DFT results

compound  space group  functional  result
V6PtAl  Pm-3  PET-MAD-S 1.6 (machine-learned potential)  unit cell volume (8 atoms) 109.7 Å³
MnRh  Pm-3m  r2SCAN+rVV10  volume of the unit cell (Z = 1) 27.38 Å³